DFT results

monoclinic Ca7NbSi2N9 (P21/m); r2SCAN; rate of change of the band gap with pressure: -1.7 meV/GPa; calculated change in band gap per unit volumetric strain: 0.18 eV; calculated direct-gap volume deformation potential aV: 0.18 eV; bulk modulus under hydrostatic loading: 107 GPa
triclinic Re3Se4Cl (P-1); r2SCAN+rVV10; rate of change of the band gap with pressure: -85.1 meV/GPa; calculated change in band gap per unit volumetric strain: 2.60 eV; calculated direct-gap volume deformation potential aV: 2.41 eV; bulk modulus under hydrostatic loading: 30.6 GPa
monoclinic La2ScGaO6 (P21/c); r2SCAN; rate of change of the band gap with pressure: 11.4 meV/GPa; calculated change in band gap per unit volumetric strain: -1.98 eV; calculated direct-gap volume deformation potential aV: -1.98 eV; bulk modulus under hydrostatic loading: 173 GPa
monoclinic ZnVO(PO4) (C2/c); r2SCAN+U; rate of change of the band gap with pressure: -1.7 meV/GPa; calculated change in band gap per unit volumetric strain: 0.25 eV; calculated direct-gap volume deformation potential aV: -0.50 eV; normalized volume derivative of the magnetic moment, (V/M)(dM/dV): 0.20; bulk modulus under hydrostatic loading: 143 GPa
cubic PtSbAs (P213); r2SCAN; rate of change of the band gap with pressure: 30.8 meV/GPa; calculated change in band gap per unit volumetric strain: -4.09 eV; calculated direct-gap volume deformation potential aV: -1.61 eV; bulk modulus under hydrostatic loading: 133 GPa
monoclinic Mg2CrSbO6 (P21/m); r2SCAN+U; rate of change of the band gap with pressure: 17.4 meV/GPa; calculated change in band gap per unit volumetric strain: -3.21 eV; calculated direct-gap volume deformation potential aV: -3.21 eV; normalized volume derivative of the magnetic moment, (V/M)(dM/dV): 0.13; bulk modulus under hydrostatic loading: 185 GPa
monoclinic NaPr2IrO6 (P21/c); r2SCAN (remark: 4f levels left out; 4f moments left out); rate of change of the band gap with pressure: -3.7 meV/GPa; calculated change in band gap per unit volumetric strain: 0.46 eV; calculated direct-gap volume deformation potential aV: 0.46 eV; normalized volume derivative of the magnetic moment, (V/M)(dM/dV): 0.17; bulk modulus under hydrostatic loading: 123 GPa
cubic Sr2CrVO6 (Fm-3m); r2SCAN+U; rate of change of the band gap with pressure: -14.2 meV/GPa; calculated change in band gap per unit volumetric strain: 2.64 eV; calculated direct-gap volume deformation potential aV: 1.99 eV; normalized volume derivative of the magnetic moment, (V/M)(dM/dV): 0.34; bulk modulus under hydrostatic loading: 185 GPa
monoclinic BaCrTeO6 (C2); r2SCAN; rate of change of the band gap with pressure: -5.3 meV/GPa; calculated change in band gap per unit volumetric strain: 0.49 eV; calculated direct-gap volume deformation potential aV: 0.40 eV; normalized volume derivative of the magnetic moment, (V/M)(dM/dV): 0.26; bulk modulus under hydrostatic loading: 92.3 GPa
orthorhombic TlEuPS4 (Pnma); r2SCAN+rVV10; rate of change of the band gap with pressure: -43.6 meV/GPa; calculated change in band gap per unit volumetric strain: 1.23 eV; calculated direct-gap volume deformation potential aV: 1.25 eV; normalized volume derivative of the magnetic moment, (V/M)(dM/dV): 0.04; bulk modulus under hydrostatic loading: 28.1 GPa
triclinic ZnAl2Te3Se (P1); r2SCAN+rVV10; rate of change of the band gap with pressure: 23.3 meV/GPa; calculated change in band gap per unit volumetric strain: -0.91 eV; bulk modulus under hydrostatic loading: 38.9 GPa